Within r2SCAN, LuUCu$_4$Si$_4$ (P4/mmm) is found to have a partial DOS of Lu 5d states at E$_F$ per eV and Lu atom of 0.35, a partial DOS of Lu 4f states at E$_F$ per eV and Lu atom of 0.001, a partial DOS of U 6d states at E$_F$ per eV and U atom of 0.28, a partial DOS of U 5f states at E$_F$ per eV and U atom of 1.40, a partial DOS of Cu 3d states at E$_F$ per eV and Cu atom of 0.062 and a partial DOS of Si 3p states at E$_F$ per eV and Si atom of 0.16.
La3ZnN (Pnma) was studied in r2SCAN+rVV10, where its partial DOS of La 5d states at E$_F$ per eV and La atom equals 0.51, its partial DOS of La 4f states at E$_F$ per eV and La atom equals 0.040, its partial DOS of Zn 3d states at E$_F$ per eV and Zn atom equals 0.009 and its partial DOS of N 2p states at E$_F$ per eV and N atom equals 0.029.
Within r2SCAN, Pr5Ge3C (P63/mcm) is found to have a partial DOS of Pr 5d states at E$_F$ per eV and Pr atom of 0.86, a partial DOS of Ge 4s states at E$_F$ per eV and Ge atom of 0.007, a partial DOS of Ge 4p states at E$_F$ per eV and Ge atom of 1.03 and a partial DOS of C 2p states at E$_F$ per eV and C atom of 0.98.
Within r2SCAN+rVV10, ZrTeSe2 (P21/m) is found to have a partial DOS of Zr 4d states at E$_F$ per eV and Zr atom of 0.032, a partial DOS of Te 5s states at E$_F$ per eV and Te atom of 0.001, a partial DOS of Te 5p states at E$_F$ per eV and Te atom of 0.10 and a partial DOS of Se 4p states at E$_F$ per eV and Se atom of 0.021.
CaLaNi4Ge2 (P-6m2) was studied in r2SCAN, where its partial DOS of Ca 3d states at E$_F$ per eV and Ca atom equals 0.24, its partial DOS of La 5d states at E$_F$ per eV and La atom equals 0.70, its partial DOS of La 4f states at E$_F$ per eV and La atom equals 0.060, its partial DOS of Ni 3d states at E$_F$ per eV and Ni atom equals 0.55, its partial DOS of Ge 4s states at E$_F$ per eV and Ge atom equals 0.023 and its partial DOS of Ge 4p states at E$_F$ per eV and Ge atom equals 0.41.
Within r2SCAN, CrFe$_3$Rh$_4$ (P4/mmm) is found to have a partial DOS of Cr 3d states at E$_F$ per eV and Cr atom of 1.35, a partial DOS of Fe 3d states at E$_F$ per eV and Fe atom of 0.44 and a partial DOS of Rh 4d states at E$_F$ per eV and Rh atom of 0.35.
La$_6$RuGa$_3$ (P2$_1$/c) was studied in r2SCAN, where its partial DOS of La 5d states at E$_F$ per eV and La atom equals 0.64, its partial DOS of La 4f states at E$_F$ per eV and La atom equals 0.10, its partial DOS of Ru 4d states at E$_F$ per eV and Ru atom equals 0.32, its partial DOS of Ga 4s states at E$_F$ per eV and Ga atom equals 0.018 and its partial DOS of Ga 4p states at E$_F$ per eV and Ga atom equals 0.63.
Within r2SCAN, Y$_2$Cu$_2$Se (R-3m) is found to have a partial DOS of Y 4d states at E$_F$ per eV and Y atom of 0.86, a partial DOS of Cu 3d states at E$_F$ per eV and Cu atom of 0.10 and a partial DOS of Se 4p states at E$_F$ per eV and Se atom of 0.078.
Within r2SCAN+rVV10, Ba3Pd6Sb2As (P-3m1) is found to have a partial DOS of Ba 5d states at E$_F$ per eV and Ba atom of 0.27, a partial DOS of Pd 4d states at E$_F$ per eV and Pd atom of 0.43, a partial DOS of Sb 5s states at E$_F$ per eV and Sb atom of 0.009, a partial DOS of Sb 5p states at E$_F$ per eV and Sb atom of 0.84, a partial DOS of As 4s states at E$_F$ per eV and As atom of 0.007 and a partial DOS of As 4p states at E$_F$ per eV and As atom of 0.56.
Within r2SCAN, Y$_4$MgCu (F-43m) is found to have a partial DOS of Y 4d states at E$_F$ per eV and Y atom of 1.14 and a partial DOS of Cu 3d states at E$_F$ per eV and Cu atom of 0.075.
Zr$_2$Ir$_3$Si (R-3m) was studied in r2SCAN, where its partial DOS of Zr 4d states at E$_F$ per eV and Zr atom equals 0.59, its partial DOS of Ir 5d states at E$_F$ per eV and Ir atom equals 0.33 and its partial DOS of Si 3p states at E$_F$ per eV and Si atom equals 0.26.
Within r2SCAN, ZrRu$_3$C (Pm-3m) is found to have a partial DOS of Zr 4d states at E$_F$ per eV and Zr atom of 0.035, a partial DOS of Ru 4d states at E$_F$ per eV and Ru atom of 0.41 and a partial DOS of C 2p states at E$_F$ per eV and C atom of 0.011.
Within r2SCAN+rVV10, La$_2$ScSb$_2$ (P4/mbm) is found to have a partial DOS of La 5d states at E$_F$ per eV and La atom of 0.96, a partial DOS of La 4f states at E$_F$ per eV and La atom of 0.087, a partial DOS of Sc 3d states at E$_F$ per eV and Sc atom of 1.78, a partial DOS of Sb 5s states at E$_F$ per eV and Sb atom of 0.008 and a partial DOS of Sb 5p states at E$_F$ per eV and Sb atom of 0.073.
Within r2SCAN, Zr$_3$NiPt$_2$Ga$_2$Al (Amm2) is found to have a partial DOS of Zr 4d states at E$_F$ per eV and Zr atom of 0.32, a partial DOS of Ni 3d states at E$_F$ per eV and Ni atom of 0.16, a partial DOS of Pt 5d states at E$_F$ per eV and Pt atom of 0.12, a partial DOS of Ga 4s states at E$_F$ per eV and Ga atom of 0.014, a partial DOS of Ga 4p states at E$_F$ per eV and Ga atom of 0.11 and a partial DOS of Al 3p states at E$_F$ per eV and Al atom of 0.10.
Within r2SCAN, CaPt$_2$InSn (P2$_1$/m) is found to have a partial DOS of Ca 3d states at E$_F$ per eV and Ca atom of 0.32, a partial DOS of Pt 5d states at E$_F$ per eV and Pt atom of 0.24, a partial DOS of In 5s states at E$_F$ per eV and In atom of 0.054, a partial DOS of In 5p states at E$_F$ per eV and In atom of 0.52, a partial DOS of Sn 5s states at E$_F$ per eV and Sn atom of 0.079 and a partial DOS of Sn 5p states at E$_F$ per eV and Sn atom of 0.43.
MgRh$_2$Pt$_8$ (C2/m) was studied in r2SCAN, where its partial DOS of Rh 4d states at E$_F$ per eV and Rh atom equals 1.94 and its partial DOS of Pt 5d states at E$_F$ per eV and Pt atom equals 1.13.